Calculated properties

Compound	Symmetry	Functional	Result
Nb2InC	R3m, rhombohedral	r2SCAN	unscreened plasma frequency 4.33 eV; root-mean-square Fermi velocity 4.99 ×10⁵ m/s; bulk resistivity × electron mean free path 14.7 ×10⁻¹⁶ Ω m²; minimum plasma energy ħω_p 2.53 eV; maximum plasma energy ħω_p 4.99 eV; resistivity scaling figure of merit ρλ for the best axis 11.2 ×10⁻¹⁶ Ω m²
Pt6ZnIn	P4/mmm, tetragonal	r2SCAN	unscreened plasma frequency 5.53 eV; root-mean-square Fermi velocity 4.75 ×10⁵ m/s; bulk resistivity × electron mean free path 8.54 ×10⁻¹⁶ Ω m²; minimum plasma energy ħω_p 5.36 eV; maximum plasma energy ħω_p 5.61 eV; resistivity scaling figure of merit ρλ for the best axis 8.29 ×10⁻¹⁶ Ω m²
Ba3Rh2Hg2	C2/m	r2SCAN	unscreened plasma frequency 2.14 eV; root-mean-square Fermi velocity 2.80 ×10⁵ m/s; bulk resistivity × electron mean free path 33.5 ×10⁻¹⁶ Ω m²; minimum plasma energy ħω_p 1.94 eV; maximum plasma energy ħω_p 2.40 eV; resistivity scaling figure of merit ρλ for the best axis 28.1 ×10⁻¹⁶ Ω m²
Co9Ge4B2	I-42m	r2SCAN	unscreened plasma frequency 2.78 eV; root-mean-square Fermi velocity 2.89 ×10⁵ m/s; bulk resistivity × electron mean free path 22.3 ×10⁻¹⁶ Ω m²; minimum plasma energy ħω_p 1.97 eV; maximum plasma energy ħω_p 3.92 eV; resistivity scaling figure of merit ρλ for the best axis 12.5 ×10⁻¹⁶ Ω m²
CdSnAsP	R3m, rhombohedral	r2SCAN+rVV10	unscreened plasma frequency 0.49 eV; root-mean-square Fermi velocity 2.38 ×10⁵ m/s; bulk resistivity × electron mean free path 563 ×10⁻¹⁶ Ω m²; minimum plasma energy ħω_p 0.32 eV; maximum plasma energy ħω_p 0.56 eV; resistivity scaling figure of merit ρλ for the best axis 453 ×10⁻¹⁶ Ω m²
Ba2CaPt7B2	R-3m	r2SCAN	unscreened plasma frequency 2.85 eV; root-mean-square Fermi velocity 5.45 ×10⁵ m/s; bulk resistivity × electron mean free path 34.6 ×10⁻¹⁶ Ω m²; minimum plasma energy ħω_p 2.06 eV; maximum plasma energy ħω_p 3.99 eV; resistivity scaling figure of merit ρλ for the best axis 18.9 ×10⁻¹⁶ Ω m²
WCrCo2	P4/mmm, tetragonal	r2SCAN	unscreened plasma frequency 4.97 eV; root-mean-square Fermi velocity 4.69 ×10⁵ m/s; bulk resistivity × electron mean free path 10.0 ×10⁻¹⁶ Ω m²; minimum plasma energy ħω_p 4.72 eV; maximum plasma energy ħω_p 5.43 eV; resistivity scaling figure of merit ρλ for the best axis 8.72 ×10⁻¹⁶ Ω m²
BiSb2Te4	R-3m, rhombohedral	r2SCAN+rVV10	unscreened plasma frequency 4.43 eV; root-mean-square Fermi velocity 6.93 ×10⁵ m/s; bulk resistivity × electron mean free path 19.2 ×10⁻¹⁶ Ω m²; minimum plasma energy ħω_p 3.27 eV; maximum plasma energy ħω_p 4.91 eV; resistivity scaling figure of merit ρλ for the best axis 16.4 ×10⁻¹⁶ Ω m²
TmPdSn	Pnma, orthorhombic	r2SCAN	unscreened plasma frequency 3.96 eV; root-mean-square Fermi velocity 5.77 ×10⁵ m/s; bulk resistivity × electron mean free path 18.9 ×10⁻¹⁶ Ω m²; minimum plasma energy ħω_p 3.56 eV; maximum plasma energy ħω_p 4.45 eV; resistivity scaling figure of merit ρλ for the best axis 14.8 ×10⁻¹⁶ Ω m²
YFe3	R-3m, rhombohedral	r2SCAN	unscreened plasma frequency 2.72 eV; root-mean-square Fermi velocity 2.93 ×10⁵ m/s; bulk resistivity × electron mean free path 25.1 ×10⁻¹⁶ Ω m²; minimum plasma energy ħω_p 2.28 eV; maximum plasma energy ħω_p 2.92 eV; resistivity scaling figure of merit ρλ for the best axis 23.3 ×10⁻¹⁶ Ω m²
Mg2ZnAl3	Cm	r2SCAN	unscreened plasma frequency 5.78 eV; root-mean-square Fermi velocity 10.4 ×10⁵ m/s; bulk resistivity × electron mean free path 16.2 ×10⁻¹⁶ Ω m²; minimum plasma energy ħω_p 5.08 eV; maximum plasma energy ħω_p 6.58 eV; resistivity scaling figure of merit ρλ for the best axis 12.5 ×10⁻¹⁶ Ω m²
Ba4Al3Si	Pmm2, orthorhombic	r2SCAN	unscreened plasma frequency 0.83 eV; root-mean-square Fermi velocity 1.73 ×10⁵ m/s; bulk resistivity × electron mean free path 141 ×10⁻¹⁶ Ω m²; minimum plasma energy ħω_p 0.65 eV; maximum plasma energy ħω_p 1.10 eV; resistivity scaling figure of merit ρλ for the best axis 93.0 ×10⁻¹⁶ Ω m²
La5Ga2Sn	I4/mcm, tetragonal	r2SCAN	unscreened plasma frequency 1.63 eV; root-mean-square Fermi velocity 2.29 ×10⁵ m/s; bulk resistivity × electron mean free path 44.9 ×10⁻¹⁶ Ω m²; minimum plasma energy ħω_p 1.48 eV; maximum plasma energy ħω_p 1.90 eV; resistivity scaling figure of merit ρλ for the best axis 33.7 ×10⁻¹⁶ Ω m²
GaAl2Ge	R3m, rhombohedral	r2SCAN	unscreened plasma frequency 6.75 eV; root-mean-square Fermi velocity 12.0 ×10⁵ m/s; bulk resistivity × electron mean free path 13.4 ×10⁻¹⁶ Ω m²; minimum plasma energy ħω_p 6.34 eV; maximum plasma energy ħω_p 6.94 eV; resistivity scaling figure of merit ρλ for the best axis 12.9 ×10⁻¹⁶ Ω m²
AuAs2	C2/c, monoclinic	r2SCAN	unscreened plasma frequency 4.50 eV; root-mean-square Fermi velocity 6.54 ×10⁵ m/s; bulk resistivity × electron mean free path 17.6 ×10⁻¹⁶ Ω m²; minimum plasma energy ħω_p 2.35 eV; maximum plasma energy ħω_p 5.62 eV; resistivity scaling figure of merit ρλ for the best axis 11.9 ×10⁻¹⁶ Ω m²
RbPtTeO6	P312, trigonal	r2SCAN	unscreened plasma frequency 0.24 eV; root-mean-square Fermi velocity 0.75 ×10⁵ m/s; bulk resistivity × electron mean free path 727 ×10⁻¹⁶ Ω m²; minimum plasma energy ħω_p 0.08 eV; maximum plasma energy ħω_p 0.28 eV; resistivity scaling figure of merit ρλ for the best axis 520 ×10⁻¹⁶ Ω m²
Ba3Zn2Ga2	C2/m, monoclinic	r2SCAN	unscreened plasma frequency 2.16 eV; root-mean-square Fermi velocity 2.72 ×10⁵ m/s; bulk resistivity × electron mean free path 30.9 ×10⁻¹⁶ Ω m²; minimum plasma energy ħω_p 1.80 eV; maximum plasma energy ħω_p 2.69 eV; resistivity scaling figure of merit ρλ for the best axis 21.1 ×10⁻¹⁶ Ω m²
Ba2PtCu	P21/m	r2SCAN	unscreened plasma frequency 3.22 eV; root-mean-square Fermi velocity 4.57 ×10⁵ m/s; bulk resistivity × electron mean free path 23.0 ×10⁻¹⁶ Ω m²; minimum plasma energy ħω_p 2.71 eV; maximum plasma energy ħω_p 3.66 eV; resistivity scaling figure of merit ρλ for the best axis 19.3 ×10⁻¹⁶ Ω m²
SrAl	P63/mmc, hexagonal	r2SCAN+rVV10	unscreened plasma frequency 2.10 eV; root-mean-square Fermi velocity 3.88 ×10⁵ m/s; bulk resistivity × electron mean free path 47.0 ×10⁻¹⁶ Ω m²; minimum plasma energy ħω_p 1.43 eV; maximum plasma energy ħω_p 2.37 eV; resistivity scaling figure of merit ρλ for the best axis 37.9 ×10⁻¹⁶ Ω m²
HfZr6Zn	Pm-3, cubic	r2SCAN	unscreened plasma frequency 3.08 eV; root-mean-square Fermi velocity 2.42 ×10⁵ m/s; bulk resistivity × electron mean free path 13.4 ×10⁻¹⁶ Ω m²
Sr2PtAuP2	P-6m2, hexagonal	r2SCAN	unscreened plasma frequency 3.90 eV; root-mean-square Fermi velocity 8.44 ×10⁵ m/s; bulk resistivity × electron mean free path 28.6 ×10⁻¹⁶ Ω m²; minimum plasma energy ħω_p 0.24 eV; maximum plasma energy ħω_p 4.77 eV; resistivity scaling figure of merit ρλ for the best axis 19.1 ×10⁻¹⁶ Ω m²
SrPtAl	Pbcm	r2SCAN	unscreened plasma frequency 3.62 eV; root-mean-square Fermi velocity 5.40 ×10⁵ m/s; bulk resistivity × electron mean free path 22.6 ×10⁻¹⁶ Ω m²; minimum plasma energy ħω_p 1.69 eV; maximum plasma energy ħω_p 4.92 eV; resistivity scaling figure of merit ρλ for the best axis 13.7 ×10⁻¹⁶ Ω m²
Hf2Ga	I4/mcm, tetragonal	r2SCAN	unscreened plasma frequency 4.10 eV; root-mean-square Fermi velocity 3.80 ×10⁵ m/s; bulk resistivity × electron mean free path 12.2 ×10⁻¹⁶ Ω m²; minimum plasma energy ħω_p 3.39 eV; maximum plasma energy ħω_p 5.25 eV; resistivity scaling figure of merit ρλ for the best axis 8.51 ×10⁻¹⁶ Ω m²
Cu2GaTeSe2	Cc, monoclinic	r2SCAN	unscreened plasma frequency 2.61 eV; root-mean-square Fermi velocity 3.65 ×10⁵ m/s; bulk resistivity × electron mean free path 28.6 ×10⁻¹⁶ Ω m²; minimum plasma energy ħω_p 2.32 eV; maximum plasma energy ħω_p 3.05 eV; resistivity scaling figure of merit ρλ for the best axis 20.7 ×10⁻¹⁶ Ω m²